r2SCAN+rVV10 run on Ga3InTe4 (P3m1, No. 156) finished: volume of the conventional unit cell = 253.7 Å³, number of formula units Z = 1, volume per atom = 31.71 Å³
DFT (r2SCAN) run on TaSrKO4 (Cmcm, No. 63) finished: volume of the conventional unit cell = 408.0 Å³, number of formula units Z = 4, volume per atom = 14.57 Å³